First-principles data

* Be1 C1 O1 Si1 in Amm2: MACE-MPA-0 (machine-learned potential) unit cell volume 299.5 Å³, number of formula units Z 8
* rutile-type tungsten dioxide: GGA-PBE unit cell volume (6 atoms) 67.92 Å³, volume per atom 11.32 Å³
* cadmium zinc oxide (CdZn4O5) in I-4m2: PET-OMat-S (machine-learned potential) unit cell volume 264.4 Å³, number of atoms in the cell 20
* cesium silver indium bromide in P-3m1: HSEsol unit cell volume (10 atoms) 341.8 Å³